Calculated properties

According to r²SCAN+rVV10, NaTi₃VO₃ (R3m) has a total magnetic moment per formula unit of 0.00 μB.

At the PBE level, SbB₃O₆ (Cc) shows a total magnetic moment per formula unit of 0.00 μB.